Computed values

## GGG (gadolinium gallium garnet)
PBEsol results
magnetization M: 1.05 μB per atom